DFT results

| Crystal | Method | Result |
|---|---|---|
| GaS on Mo0.75W0.25Se2 | r2SCAN+rVV10 | interlayer binding energy per unit area 14.74 meV/Å^2; separation between the two sheets 3.518 Å; interface dipole Δ -0.035 eV |
| PbI2 on HfNI | r2SCAN+rVV10 | interlayer binding energy per unit area 11.15 meV/Å^2; separation between the two sheets 3.806 Å |